Computed values

La2SbS5Br in Pnma by HSE06 → computed band gap 2.12 eV
In2BiSe4 in P4/nnc, I-on-Se substitution (I_Se), under the most favorable growth conditions for the defect by r²SCAN+rVV10 with HSE06 band edges (remark: further charges may be stable) → E_form at the VBM (q = +1) -0.21 eV, E_form at the VBM (q = -1) 3.46 eV
Cm(OH)2Br in P21/m by r²SCAN → mh* along a 0.92 m₀, effective mass of holes in the b direction 2.4 m₀, effective mass of holes along c* 37 m₀
ZnMg3Cd2S6 in P1 by LDA (remark: doubtful: it includes the strain energy of another functional's geometry) → ΔE_mix vs. Cc CdZn2S3 and Cc CdMg2S3 3.842 meV atom⁻¹
PdIrNb2 in P4/mmm by r²SCAN → DOS at EF with SOC 0.79 per eV per atom
Sr3Li4As2P2 in Immm by r²SCAN → principal component of the electric field gradient at the lithium site 0.047 ×10²¹ V/m², electric field gradient asymmetry η at the lithium nucleus 0.97, size of the Li NMR quadrupolar coupling CQ 0.045 MHz, maximum lithium nuclear quadrupole resonance (NQR) frequency 0.026 MHz, principal component of the electric field gradient at the arsenic site 3.06 ×10²¹ V/m², electric field gradient asymmetry η at the arsenic nucleus 0.67
Ni2MoO6 in P-31m by r²SCAN+U → rigidity modulus 109 GPa, tensile modulus 280 GPa
La2PSe in C2/c by r²SCAN → mass per unit volume 5.714 g/cm³, nearest-neighbor distance averaged over all atoms 2.990 angstrom, unit-cell parameter a 8.621 angstrom, b 17.17 angstrom, c-axis lattice parameter 7.437 angstrom, ∠(a, c) of the conventional cell 125.0 degrees
In2Cu9Zr in R-3m by r²SCAN → hyperbolic window width 0.00 eV, average interband ε₂ between 800 and 2500 nm 60
SnCdCu2SeS3 in Cm, n-type carriers by r²SCAN + spin-orbit coupling (remark: The undoped crystal's own electrons and holes change the coefficient by 10 μV/K or more up to 10¹⁸ per cm³ at 600 K and up to 10¹⁹ at 900 K, and the second set's often at heavier doping and lower temperature too. Those values hang on the gap, and on giving electrons and holes the same relaxation time. r2SCAN usually makes a gap too narrow. HSE06 gives these bands a gap of 0.97 eV) → (PF/τ)_max (600 K, abs(S) ≥ 100 μV/K) 2.8 ×10¹⁰ W/(m K² s), (PF/τ)_max (900 K, abs(S) ≥ 100 μV/K) 6.6 ×10¹⁰ W/(m K² s)
La6Au2CO in P21/c by r²SCAN → density of electronic states at εF 0.60 per eV per atom
wurtzite-stannite HgCu2SiS4 by r²SCAN (remark: signs depend on the cell's orientation) → r33 Pockels coefficient 3.33 pm/V, r51 Pockels coefficient -3.03 pm/V, r13 Pockels coefficient -2.28 pm/V, r23 Pockels coefficient -1.60 pm/V, r42 Pockels coefficient -1.30 pm/V
ordered BeSnAs0.5P1.5 in C2 by r²SCAN → total magnetic moment per atom 0.00 μ_B/atom
Pd3CaSi2 in C2/m, (100) surface by r²SCAN → γ_surf 1.20 J/m²
zinc-blende CdTe in F-43m, As on Te's site next to a vacancy of Te by r²SCAN (remark: the host may rearrange around As_Te–v_Te(-1)) → metastable acceptor ionization energy (0/-) 0.50 eV
Bi2FeScO6 in P21 by r²SCAN+U → volume 13.1 Å³/atom
ZnRb3Cl6 in Cmc21 by r²SCAN+rVV10 → bare plasma frequency ωpl 2.00 eV, Fermi velocity vF (rms) 9.52 ×10⁵ m/s, figure of merit ρ0λ 116 ×10⁻¹⁶ Ω m², smallest principal plasma frequency 0.00 eV, ħω_p (max) 3.47 eV, product of resistivity and electron mean free path along the most favourable axis 38.7 ×10⁻¹⁶ Ω m²
Sr20Ti20O60 glass (at.%), C at an interstitial site (C_i), arithmetic mean over sites by r²SCAN (remark: the same calculation in HSE06 failed its lab check; a learned potential made the glass) → (4+/3+) level relative to the valence band maximum 2.57 eV, (3+/2+) level relative to the valence band maximum 1.29 eV, (2+/+) level relative to the valence band maximum 2.93 eV, (+/0) level relative to the valence band maximum 2.56 eV, acceptor ionization energy (0/-) 2.93 eV, (-/2-) level relative to the valence band maximum 3.11 eV
ordered Mg0.5Cd0.5GeAs2 in I-4 by r²SCAN and r²SCAN+rVV10 (remark: signs depend on the cell's orientation) → electronic contribution to the electro-optic coefficient r63 -5.52 pm/V, electronic contribution to the electro-optic coefficient r41 -5.23 pm/V, electronic contribution to the electro-optic coefficient r13 0.11 pm/V, electronic contribution to the electro-optic coefficient r51 0.11 pm/V
Ta3CuO8 in P-62m by r²SCANh → formation enthalpy -2.71 eV atom⁻¹
Pd2Au in I4/mmm by PET-OMAD-S (machine-learned potential) → volume 15.3 Å³/atom
ScRbGeCl6 in P312, (10-10) biaxial strain, ε∥ = -2.25%, ε⊥ = 0 by r²SCAN (remark: doubtful: two programs disagree under PBEsol) → strain energy per atom 3.664 meV atom⁻¹
Al2CoNb in P4/mmm by r²SCAN → interband contribution to ε2 at 0.5 eV 48, interband contribution to ε2 at 0.75 eV 46, interband contribution to ε2 at 1 eV 37, interband contribution to ε2 at 1.25 eV 26, interband contribution to ε2 at 1.5 eV 23, interband contribution to ε2 at 2 eV 18
PdSc2O in C2/m by r²SCAN → hyperbolic window width 0.00 eV, average interband ε₂ between 800 and 2500 nm 24